DFT results

We ran DFT (r2SCAN) on Sr2Rh4InGa3 (space group P-4m2) and found that its Sr 4d partial density of states at the Fermi level per eV per Sr atom is 0.25, its Rh 4d partial density of states at the Fermi level per eV per Rh atom is 0.39, its In 5s partial density of states at the Fermi level per eV per In atom is 0.078, its In 5p partial density of states at the Fermi level per eV per In atom is 0.34, its Ga 4s partial density of states at the Fermi level per eV per Ga atom is 0.057 and its Ga 4p partial density of states at the Fermi level per eV per Ga atom is 0.37.

We ran DFT (r2SCAN) on Pd6Au5S (space group Immm) and found that its Pd 4d partial density of states at the Fermi level per eV per Pd atom is 0.39, its Au 5d partial density of states at the Fermi level per eV per Au atom is 0.10 and its S 3p partial density of states at the Fermi level per eV per S atom is 0.67.